DFT results

Compound & Space group & Functional & Unit cell volume (12 atoms) [Å³] \\
\hline
silicon carbide & P2$_{1}$ & DFT (PBEsol) & 124.4 \\